Simulation summary

r2SCAN+rVV10 run on CsHf2Zr2N5 (P63/mmc) finished: cell volume V (20 atoms) = 279.2 Å³, volume per atom = 13.96 Å³